Simulation summary

According to r2SCAN meta-GGA, Mg4Pd3Au2 (space group C2/m) has an energy above hull (E<sub>hull</sub>) of 51 meV per atom, an atomisation energy per atom of 3.49 eV per atom, a N(E<sub>F</sub>) of 0.27 per eV per atom, a Sommerfeld parameter γ from the bare DOS at E<sub>F</sub> of 5.76 mJ/(mol K²), a mass density of 9.16 g/cm3 and an E<sub>form</sub> (SOC) of -0.608 eV per atom.
At the r2SCAN meta-GGA level, Ti4NiZn3 (space group P4/mmm) shows an energy above hull (E<sub>hull</sub>) of 38 meV per atom, an atomisation energy per atom of 3.73 eV per atom, a N(E<sub>F</sub>) of 0.40 per eV per atom, a Sommerfeld parameter γ from the bare DOS at E<sub>F</sub> of 7.52 mJ/(mol K²) and a mass density of 6.20 g/cm3.
According to r2SCAN meta-GGA, CGe<sub>2</sub>Ti<sub>2</sub>Y<sub>2</sub> (space group I4/mmm) has an energy above hull (E<sub>hull</sub>) of 5 meV per atom, an atomisation energy per atom of 5.67 eV per atom, a N(E<sub>F</sub>) of 0.36 per eV per atom, a Sommerfeld parameter γ from the bare DOS at E<sub>F</sub> of 6.02 mJ/(mol K²) and a mass density of 5.47 g/cm3.
According to r²SCAN+rVV10, CuFr<sub>2</sub>O<sub>2</sub> (space group I4/mmm) has an energy above hull (E<sub>hull</sub>) of 51 meV per atom, a N(E<sub>F</sub>) of 0.66 per eV per atom, a Sommerfeld parameter γ from the bare DOS at E<sub>F</sub> of 7.80 mJ/(mol K²), a mass density of 6.76 g/cm3 and an E<sub>form</sub> (SOC) of -1.106 eV per atom.
As measured, unstrained Fe3C (Pnma) has a Sommerfeld coefficient of 6.24 mJ/(mol K²). At the PBEsol+DMFT level, iron carbide (Fe3C) (space group P6<sub>3</sub>22) ((0001) plane strained biaxially by -2.25%, remaining dimensions unchanged) shows a γ of 36.184 mJ/(mol K²).
According to PBEsol+DMFT, GeLaRu (space group P4/nmm) has a γ of 5.466 mJ/(mol K²).
According to r²SCAN+rVV10, AlSe<sub>2</sub>Y<sub>4</sub> (space group Cmcm) has an energy above hull (E<sub>hull</sub>) of 34 meV per atom, an atomisation energy per atom of 5.09 eV per atom, a N(E<sub>F</sub>) of 0.64 per eV per atom, a Sommerfeld parameter γ from the bare DOS at E<sub>F</sub> of 10.50 mJ/(mol K²) and a mass density of 4.90 g/cm3.
According to r2SCAN meta-GGA, Ag<sub>3</sub>AlSn<sub>4</sub>Sr<sub>2</sub> (space group P-4m2) has an energy above hull (E<sub>hull</sub>) of 4 meV per atom, an atomisation energy per atom of 3.27 eV per atom, a N(E<sub>F</sub>) of 0.29 per eV per atom, a Sommerfeld parameter γ from the bare DOS at E<sub>F</sub> of 6.7 mJ/(mol K²), a mass density of 6.58 g/cm3 and an E<sub>form</sub> (SOC) of -0.384 eV per atom.
According to r2SCAN meta-GGA, Zr3Ni6P5 (space group Pmmn) has an energy above hull (E<sub>hull</sub>) of 46 meV per atom, an atomisation energy per atom of 5.44 eV per atom, a N(E<sub>F</sub>) of 0.44 per eV per atom, a Sommerfeld parameter γ from the bare DOS at E<sub>F</sub> of 14.6 mJ/(mol K²) and a mass density of 7.03 g/cm3.
According to r2SCAN meta-GGA, Ga<sub>2</sub>Rh<sub>3</sub>Ti (space group Cmmm) has an energy above hull (E<sub>hull</sub>) of 51 meV per atom, an atomisation energy per atom of 5.27 eV per atom, a N(E<sub>F</sub>) of 0.42 per eV per atom, a Sommerfeld parameter γ from the bare DOS at E<sub>F</sub> of 6.00 mJ/(mol K²) and a mass density of 9.85 g/cm3.
According to r2SCAN meta-GGA, LaScSi (space group I4/mmm) has a lowest zone-center optical phonon frequency (negative if imaginary) of 79.90 cm^-1, an average linear thermal expansion coefficient at 300 K of 11.95 10⁻⁶/K, a Grüneisen coefficient at a temperature of 300 K of 1.435, a heat capacity at constant pressure (300 K) of 74.19 J/(mol K) and a S at 298.15 K of 108.39 J/(mol K).
At the r2SCAN meta-GGA level, AlGa<sub>3</sub>Ir<sub>4</sub> (space group P4/mmm) shows an energy above hull (E<sub>hull</sub>) of 11 meV per atom, an atomisation energy per atom of 5.65 eV per atom, a N(E<sub>F</sub>) of 0.25 per eV per atom, a Sommerfeld parameter γ from the bare DOS at E<sub>F</sub> of 4.64 mJ/(mol K²), a mass density of 15.18 g/cm3 and an E<sub>form</sub> (SOC) of -0.551 eV per atom.
As measured, Pb (face-centered cubic, Fm-3m) has a heat capacity of 26.9 J/(mol K). According to r²SCAN, harmonic, at constant volume, lead (Pb) (space group P6<sub>3</sub>/mmc) has a harmonic vibrational heat capacity at 298 K calculated with r2SCAN of 24.8 J/(mol K).
According to r²SCAN+U+rVV10, I<sub>8</sub>NW<sub>2</sub> (space group P-1) has an energy above hull (E<sub>hull</sub>) of 105 meV per atom, a N(E<sub>F</sub>) of 0.24 per eV per atom, a Sommerfeld parameter γ from the bare DOS at E<sub>F</sub> of 6.2 mJ/(mol K²), a mass density of 6.14 g/cm3 and a DOS at the Fermi level (SOC included) of 0.28 per eV per atom.
At the PBEsol+DMFT level, the (11-20) surface of CoPt2Cu2 (space group R3m) (4.0 Å film) shows a γ of 92.35 mJ/(mol K²).
At the r2SCAN meta-GGA level, Ba<sub>2</sub>F<sub>8</sub>La (space group Immm) shows an energy above hull (E<sub>hull</sub>) of 59 meV per atom, an atomisation energy per atom of 5.24 eV per atom, a N(E<sub>F</sub>) of 0.44 per eV per atom, a Sommerfeld parameter γ from the bare DOS at E<sub>F</sub> of 11.3 mJ/(mol K²) and a mass density of 5.54 g/cm3.